DFT results

cubic ZnAl2O4(111) deposited on hexagonal GaN(11-20) by r²SCAN+rVV10 with HSE06 band edges => valence-band offset (ZnAl2O4 minus GaN) -0.704 eV, conduction-band offset (ZnAl2O4 minus GaN) 2.14 eV
rock-salt LiF(100) deposited on rhombohedral LiCoO2(0001), lattice match 2 by r²SCAN+rVV10 with HSE06 band edges => valence-band offset (LiF minus LiCoO2) -3.65 eV, conduction-band offset (LiF minus LiCoO2) 3.94 eV [experimental value: the interface of LiF with LiCoO2: valence band offset = 4.5 eV (LiCoO2's edge is the higher, film)]
tetragonal SnO2(100) deposited on orthorhombic CsS(011) by r²SCAN+rVV10 with HSE06 band edges => valence-band offset (SnO2 minus CsS) -2.89 eV, conduction-band offset (SnO2 minus CsS) -2.74 eV
tetragonal SmSF(001) deposited on cubic Na2S(111) by r²SCAN+rVV10 with HSE06 band edges (remark: 4f levels left out) => valence-band offset (SmSF minus Na2S) -1.50 eV, conduction-band offset (SmSF minus Na2S) -3.04 eV
cubic CuCl(100) deposited on α-CdP2(100) by r²SCAN+rVV10 with HSE06 band edges => valence-band offset (CuCl minus CdP2) 0.743 eV, conduction-band offset (CuCl minus CdP2) 0.989 eV
Fm-3m PbTe(111) on R-3m KNdTe2(0001) by r²SCAN+rVV10 with HSE06 band edges (remark: 4f levels left out) => valence-band offset (PbTe minus KNdTe2) 0.585 eV, conduction-band offset (PbTe minus KNdTe2) -0.619 eV
rock-salt LuN(100) deposited on TiSi2-type RuAl2(001) by r²SCAN+rVV10 with HSE06 band edges => valence-band offset (LuN minus RuAl2) -1.27 eV, conduction-band offset (LuN minus RuAl2) -0.802 eV
cubic RbCl(110) deposited on orthorhombic Ag3PS4(100), lattice match 3 by r²SCAN+rVV10 with HSE06 band edges => valence-band offset (RbCl minus Ag3PS4) -2.44 eV, conduction-band offset (RbCl minus Ag3PS4) 1.55 eV
I41/a BaWO4(001) on Fm-3m LiF(100) by r²SCAN+rVV10 with HSE06 band edges => valence-band offset (BaWO4 minus LiF) 1.39 eV, conduction-band offset (BaWO4 minus LiF) -4.24 eV
rock-salt MgO(100) deposited on cubic BaSnO3(100) by r²SCAN+rVV10 with HSE06 band edges => valence-band offset (MgO minus BaSnO3) 0.159 eV, conduction-band offset (MgO minus BaSnO3) 4.27 eV
cubic AgBr(110) deposited on tetragonal CuInSe2(110) by r²SCAN+rVV10 with HSE06 band edges => valence-band offset (AgBr minus CuInSe2) -0.756 eV, conduction-band offset (AgBr minus CuInSe2) 0.446 eV
Pnma SrV2O6(100) on Fm-3m BaF2(111) by r²SCAN+rVV10 with HSE06 band edges => valence-band offset (SrV2O6 minus BaF2) -0.541 eV, conduction-band offset (SrV2O6 minus BaF2) -5.17 eV
cubic Ar(111) deposited on rhombohedral AgInO2(01-12), lattice match 3 by r²SCAN+rVV10 with HSE06 band edges => valence-band offset (Ar minus AgInO2) -5.00 eV, conduction-band offset (Ar minus AgInO2) 3.79 eV
Pm-3m KMgF3(110) on P63/mmc InGaO3(11-20) by r²SCAN+rVV10 with HSE06 band edges => valence-band offset (KMgF3 minus InGaO3) -2.24 eV, conduction-band offset (KMgF3 minus InGaO3) 4.26 eV
tetragonal Ga2AsP(112) [zincblende (110)] deposited on perovskite GdScO3(100) by r²SCAN+rVV10 with HSE06 band edges (remark: 4f levels left out) => valence-band offset (Ga2AsP minus GdScO3) 2.96 eV, conduction-band offset (Ga2AsP minus GdScO3) -1.56 eV
cubic SrZrO3(100) deposited on 1:2 ordered perovskite Ba3MgNb2O9(01-11) by r²SCAN+rVV10 with HSE06 band edges => valence-band offset (SrZrO3 minus Ba3MgNb2O9) 0.27 eV, conduction-band offset (SrZrO3 minus Ba3MgNb2O9) 0.86 eV
rhombohedral Bi2Te3(0001) deposited on PuBr3-type DyCl3(010) by r²SCAN+rVV10 with HSE06 band edges (remark: 4f levels left out) => valence-band offset (Bi2Te3 minus DyCl3) 3.09 eV, conduction-band offset (Bi2Te3 minus DyCl3) -1.43 eV
cubic AlAs(110) deposited on cubic ZnGa2O4(110) by r²SCAN+rVV10 with HSE06 band edges => valence-band offset (AlAs minus ZnGa2O4) 2.78 eV, conduction-band offset (AlAs minus ZnGa2O4) 0.34 eV
rhombohedral YOF(0001) deposited on trigonal Ge2Sb2Te5(0001) by r²SCAN+rVV10 with HSE06 band edges => valence-band offset (YOF minus Ge2Sb2Te5) -2.98 eV, conduction-band offset (YOF minus Ge2Sb2Te5) 3.35 eV
cubic GaN(111)B deposited on rhombohedral B6As(0001), lattice match 3 by r²SCAN+rVV10 with HSE06 band edges => valence-band offset (GaN minus B6As) -0.462 eV, conduction-band offset (GaN minus B6As) -0.850 eV
Pnnm InS(100) on C2/m Zn2V2O7(021) by r²SCAN+rVV10 with HSE06 band edges => valence-band offset (InS minus Zn2V2O7) 1.65 eV, conduction-band offset (InS minus Zn2V2O7) 0.09 eV
cubic Cs2SnCl6(110) deposited on tetragonal CuGaS2(110) by r²SCAN+rVV10 with HSE06 band edges => valence-band offset (Cs2SnCl6 minus CuGaS2) -3.04 eV, conduction-band offset (Cs2SnCl6 minus CuGaS2) -1.30 eV
cubic NaCl(100) deposited on tetragonal Cu2HgGeS4(001) by r²SCAN+rVV10 with HSE06 band edges => valence-band offset (NaCl minus Cu2HgGeS4) -2.64 eV, conduction-band offset (NaCl minus Cu2HgGeS4) 2.96 eV
tetragonal CdAs2(100) deposited on β-TeO3(01-12) by r²SCAN+rVV10 with HSE06 band edges => valence-band offset (CdAs2 minus TeO3) 2.49 eV, conduction-band offset (CdAs2 minus TeO3) 0.26 eV